DFT (PBEsol) predicts that InCo2U2(100) (P4/mbm) (14.6 Å thick) has a mean NN distance of 2.559 Å, a film thickness measured between the outermost atomic centers of 13.04 Å and a shortest nearest-neighbor distance of 2.424 Å.

HSE06 + SOC gives electrons in Cu2MgIn2S5 (Cm) a Seebeck coefficient at 600 K and a carrier concentration of 1e+18 cm⁻³ of -373 μV K⁻¹, a Seebeck coefficient at 600 K and a carrier concentration of 1e+19 cm⁻³ of -187 μV K⁻¹ and a Seebeck coefficient at 600 K and a carrier concentration of 1e+20 cm⁻³ of -61 μV K⁻¹.

r2SCAN meta-GGA gives HgCu2SiS4 (I-42m) a shortest Si–S bond length of 2.15 Å, a shortest Cu–S bond length of 2.30 Å and a shortest Hg–S bond length of 2.57 Å.

HSE03 gives AlWO4 (Cmmm) a lowest zone-centre optic mode frequency (negative when imaginary) of 168.2 cm^-1.

r2SCAN meta-GGA predicts that VErGe (P4/nmm) (remark: 4f moments left out) has a maximum local magnetic moment of 0.18 Bohr magnetons, a saturation magnetization of 0.13 T and a magnitude of the spin polarisation of the Fermi-level density of states of 38 %.

r2SCAN+rVV10 predicts that La6GeAs3Cl2 (C2/m) has a principal component of the electric field gradient at the germanium site of -2.08 ×10²¹ V/m², an asymmetry parameter η of the Ge EFG tensor of 0.24, a magnitude of e²qQ/h at the Ge site of 9.85 MHz, a highest pure quadrupole resonance frequency of germanium of 1.63 MHz, a principal component of the electric field gradient at the chlorine site of -0.28 ×10²¹ V/m² and an asymmetry parameter η of the Cl EFG tensor of 0.10.

r2SCAN+rVV10 gives the MgO(110)/Al(111) interface a vertical distance across the interface of 2.25 Å.

DFT (PBEsol) predicts that VTa2Se2S4 (R3m) has a bulk resistivity at room temperature of 180.0 μΩ cm.

r2SCAN meta-GGA predicts that Be4OsSi (F-43m) has an Os 5d PDOS at EF (states/eV/Os atom) of 0.012 and a Si 3p PDOS at EF (states/eV/Si atom) of 0.001.

r2SCAN meta-GGA predicts that LiCu3TiS4 (P-43m) has an energy above hull (E_hull) of 0.0 meV per atom, a cohesive energy (E_coh) of 4.28 eV/atom and a ρ_calc of 3.78 g/cc.

HSE06+D3(BJ) gives ReMo2SSe5 (Cm) ((001) in-plane biaxial strain of -2.4%) a calculated band-gap energy of 0.00 eV.

r2SCAN+rVV10 gives Cd2Tl3I7 (Pbam) an effective mass of electrons of 0.30 mₑ.